Calculations on GdH2I4U (P-6m2, No. 187) with r2SCAN+rVV10 yield a mean Bader basin volume (Gd) of 16.9 Å³, a mean Bader basin volume (U) of 21.2 Å³, a mean Bader basin volume (H) of 8.1 Å³ and a mean Bader basin volume (I) of 41.6 Å³.
With DFT (r2SCAN), we obtain for IrLaSi2 (R-3m, No. 166) a mean Bader basin volume (La) of 22.0 Å³, a mean Bader basin volume (Ir) of 24.8 Å³ and a mean Bader basin volume (Si) of 15.4 Å³.
With DFT (r2SCAN), we obtain for Cu2LaMg (R-3m, No. 166) a mean Bader basin volume (La) of 24.8 Å³, a mean Bader basin volume (Mg) of 8.0 Å³ and a mean Bader basin volume (Cu) of 25.4 Å³.
With r2SCAN+rVV10, we obtain for C18H24Br4I2S8 (C2/m) a mean Bader basin volume (C) of 9.2 Å³, a mean Bader basin volume (H) of 6.8 Å³, a mean Bader basin volume (S) of 23.3 Å³, a mean Bader basin volume (I) of 43.0 Å³ and a mean Bader basin volume (Br) of 36.4 Å³.
With r2SCAN+rVV10, we obtain for C10H10Br2Cl6N2Sn (P21/c, No. 14) a mean Bader basin volume (N) of 12.6 Å³, a mean Bader basin volume (H) of 5.1 Å³, a mean Bader basin volume (Sn) of 12.4 Å³, a mean Bader basin volume (C) of 10.8 Å³, a mean Bader basin volume (Br) of 35.4 Å³ and a mean Bader basin volume (Cl) of 32.0 Å³.
With DFT (r2SCAN), we obtain for Rh8Pt2Sn (C2/m) a mean Bader basin volume (Rh) of 14.2 Å³, a mean Bader basin volume (Pt) of 15.9 Å³ and a mean Bader basin volume (Sn) of 13.7 Å³.
Calculations on C4ScTa3 (Cmmm, No. 65) with DFT (r2SCAN) yield a mean Bader basin volume (Sc) of 8.5 Å³, a mean Bader basin volume (Ta) of 10.9 Å³ and a mean Bader basin volume (C) of 12.4 Å³.
With DFT (r2SCAN), we obtain for As4HfNi3PdTi2 (Pm, No. 6) a mean Bader basin volume (Hf) of 13.2 Å³, a mean Bader basin volume (Ti) of 10.4 Å³, a mean Bader basin volume (Ni) of 12.6 Å³, a mean Bader basin volume (Pd) of 17.4 Å³ and a mean Bader basin volume (As) of 20.0 Å³.